DFT results

r2SCAN+rVV10 gives GdPuH2I4 (P-6m2) an electron effective mass in the ab plane of 6.3 mₑ.